First-principles data

1. ML PtS₂ on a RuO₂ (110) electrode: r2SCAN+rVV10 unrelaxed work of adhesion 0.395 J m⁻², interfacial spacing 2.32 Å, contact work function 5.47 eV, ΔE_vac on adding the sheet 0.157 eV
2. ML MoTe₂ on a Cr (110) electrode: r2SCAN+rVV10 unrelaxed work of adhesion 1.65 J m⁻², interfacial spacing 2.46 Å, contact work function 4.92 eV, ΔE_vac on adding the sheet -0.584 eV
3. ML phosphorene on a ZrTe₂ electrode: r2SCAN+rVV10 unrelaxed work of adhesion 0.286 J m⁻², interfacial spacing 3.51 Å, contact work function 5.01 eV, ΔE_vac on adding the sheet 0.0176 eV
4. monolayer WSSe (Se side down) on Nb2CS2: r2SCAN+rVV10 unrelaxed work of adhesion 0.376 J m⁻², interfacial spacing 3.216 Å, contact work function 5.786 eV, ΔE_vac on adding the sheet 0.155 eV
5. ML SnSe on a Sc (0001) electrode: r2SCAN+rVV10 (remark: the sheet didn't stay whole) unrelaxed work of adhesion 4.264 J m⁻², contact work function 3.734 eV, ΔE_vac on adding the sheet 0.873 eV
6. ML α-In₂Se₃ (octahedral In down) on a VSe₂ electrode: r2SCAN+rVV10 unrelaxed work of adhesion 0.259 J m⁻², interfacial spacing 3.418 Å, contact work function 5.227 eV, ΔE_vac on adding the sheet -1.167 eV
7. ML ZrSe₂ on a W (110) electrode: r2SCAN+rVV10 (remark: the sheet didn't stay whole) unrelaxed work of adhesion 2.183 J m⁻², interfacial spacing 2.242 Å, contact work function 4.919 eV, ΔE_vac on adding the sheet -0.029 eV
8. ML SnSe on a Ta₂Se electrode: r2SCAN+rVV10 unrelaxed work of adhesion 0.369 J m⁻², interfacial spacing 3.24 Å, contact work function 3.77 eV, ΔE_vac on adding the sheet 0.121 eV
9. monolayer SnSe on Mo(111): r2SCAN+rVV10 (remark: the sheet didn't stay whole) unrelaxed work of adhesion 3.952 J m⁻², interfacial spacing 1.633 Å, contact work function 4.101 eV, ΔE_vac on adding the sheet 0.500 eV